Computed values

According to r2SCAN meta-GGA, Gd₃Co (Pnma) has a conventional cell volume of 427.8 Å³, a number of atoms in the cell of 16 and a volume per atom of 26.74 Å³.
According to PBE+U, cobalt indate (Fd-3m) has a volume of the unit cell of 741.4 Å³ and a number of formula units Z of 8.
At the r2SCAN+rVV10 level, inverse spinel dizinc stannate (Imma) shows a cell volume (28 atoms) of 322.8 Å³.
At the r2SCAN meta-GGA level, Cr₃IrO₇F (Amm2) shows a volume of the unit cell (24 atoms) of 239.8 Å³.
At the r2SCAN meta-GGA level, BaSiSe₃ (C2/m) shows a cell volume of 583.7 Å³ and a number of atoms in the cell of 20.
According to SevenNet-l3i5 (machine-learned potential), manganese monogermanide (P6/mmm) has a volume of the unit cell of 87.22 Å³, a number of formula units Z of 3 and a volume per atom of 14.54 Å³.
According to PET-OMat-S (machine-learned potential), MnPdPt3Zn3 (Pmmm) has a unit-cell volume of 117.5 Å³ and a number of atoms in the cell of 8.
According to r2SCAN+D3(BJ)-ATM, CaBiO₃ (R3) has a unit cell volume (hexagonal axes) of 439.8 Å³, a number of atoms in the cell of 30 and a volume per atom of 14.66 Å³.